Be3Pt4Ta (P4/mmm)
functional: DFT-r2SCAN
energy above hull: 0.0 meV/atom
cohesive energy: 6.03 eV/atom
states at Fermi level: 0.28 per eV per atom
unenhanced Sommerfeld coefficient: 5.28 mJ/(mol K²)
density: 16.43 g/cm³
formation energy with spin-orbit coupling: -0.756 eV/atom

Pd2SbTe2 (P63/mmc)
functional: r2SCAN+rVV10
energy above hull: 0.0 meV/atom
cohesive energy: 3.73 eV/atom
states at Fermi level: 0.42 per eV per atom
unenhanced Sommerfeld coefficient: 5.00 mJ/(mol K²)
density: 8.56 g/cm³
formation energy with spin-orbit coupling: -0.386 eV/atom

Hf5S8 (C2/m)
functional: DFT-r2SCAN
energy above hull: 29 meV/atom
cohesive energy: 6.01 eV/atom
states at Fermi level: 0.31 per eV per atom
unenhanced Sommerfeld coefficient: 9.5 mJ/(mol K²)
density: 7.04 g/cm³
formation energy with spin-orbit coupling: -1.744 eV/atom

IrO6Sr2Ti (C2/m)
functional: DFT-r2SCAN
energy above hull: 0.0 meV/atom
cohesive energy: 5.90 eV/atom
states at Fermi level: 0.28 per eV per atom
unenhanced Sommerfeld coefficient: 6.6 mJ/(mol K²)
density: 7.04 g/cm³
formation energy with spin-orbit coupling: -2.674 eV/atom

AgIn4S8Sn (R3m)
functional: DFT-r2SCAN
energy above hull: 36 meV/atom
cohesive energy: 3.45 eV/atom
states at Fermi level: 0.19 per eV per atom
unenhanced Sommerfeld coefficient: 6.3 mJ/(mol K²)
density: 4.78 g/cm³
formation energy with spin-orbit coupling: -0.637 eV/atom

Au3N3Ti4Zr2 (C2/c)
functional: DFT-r2SCAN
energy above hull: 72 meV/atom
cohesive energy: 5.80 eV/atom
states at Fermi level: 0.52 per eV per atom
unenhanced Sommerfeld coefficient: 14.6 mJ/(mol K²)
density: 9.77 g/cm³
formation energy with spin-orbit coupling: -1.256 eV/atom

Sc4ZnSnN2 (P-6m2)
functional: DFT-r2SCAN
energy above hull: 137 meV/atom
cohesive energy: 5.07 eV/atom
states at Fermi level: 0.58 per eV per atom
unenhanced Sommerfeld coefficient: 10.96 mJ/(mol K²)
density: 4.97 g/cm³
formation energy with spin-orbit coupling: -1.264 eV/atom

Zr6GaSb2 (P-62m)
functional: DFT-r2SCAN
energy above hull: 0.0 meV/atom
cohesive energy: 5.41 eV/atom
states at Fermi level: 0.30 per eV per atom
unenhanced Sommerfeld coefficient: 6.30 mJ/(mol K²)
density: 7.21 g/cm³
formation energy with spin-orbit coupling: -0.737 eV/atom

Se4Ti3 (P63/m)
functional: DFT-r2SCAN
energy above hull: 0.0 meV/atom
cohesive energy: 4.82 eV/atom
states at Fermi level: 0.38 per eV per atom
unenhanced Sommerfeld coefficient: 6.30 mJ/(mol K²)
density: 5.00 g/cm³

Ga2ScZn4 (Cmmm)
functional: DFT-r2SCAN
energy above hull: 64 meV/atom
cohesive energy: 2.46 eV/atom
states at Fermi level: 0.29 per eV per atom
unenhanced Sommerfeld coefficient: 4.83 mJ/(mol K²)
density: 6.58 g/cm³

Al9Ca2Rh3 (C2/c)
functional: DFT-r2SCAN
energy above hull: 12 meV/atom
cohesive energy: 4.52 eV/atom
states at Fermi level: 0.37 per eV per atom
unenhanced Sommerfeld coefficient: 12.2 mJ/(mol K²)
density: 4.44 g/cm³

Co10FeGe5Mn4 (R-3m)
functional: DFT-r2SCAN
energy above hull: 0.0 meV/atom
cohesive energy: 4.48 eV/atom
states at Fermi level: 0.26 per eV per atom
unenhanced Sommerfeld coefficient: 12.2 mJ/(mol K²)
density: 8.87 g/cm³

Ag3Al3Ca (P21/m)
functional: DFT-r2SCAN
energy above hull: 85 meV/atom
cohesive energy: 3.25 eV/atom
states at Fermi level: 0.31 per eV per atom
unenhanced Sommerfeld coefficient: 5.18 mJ/(mol K²)
density: 5.59 g/cm³

BRh2 (Pnnm)
functional: DFT-r2SCAN
energy above hull: 19 meV/atom
cohesive energy: 5.99 eV/atom
states at Fermi level: 0.74 per eV per atom
unenhanced Sommerfeld coefficient: 5.25 mJ/(mol K²)
density: 10.05 g/cm³

B2Co5HfSc2 (P4/mbm)
functional: DFT-r2SCAN
energy above hull: 36 meV/atom
cohesive energy: 5.49 eV/atom
states at Fermi level: 0.21 per eV per atom
unenhanced Sommerfeld coefficient: 4.9 mJ/(mol K²)
density: 8.11 g/cm³
formation energy with spin-orbit coupling: -0.453 eV/atom

MnSe4SnZn (Imma)
functional: DFT-r2SCAN
energy above hull: 46 meV/atom
cohesive energy: 3.23 eV/atom
states at Fermi level: 0.14 per eV per atom
unenhanced Sommerfeld coefficient: 2.38 mJ/(mol K²)
density: 5.54 g/cm³
formation energy with spin-orbit coupling: -0.646 eV/atom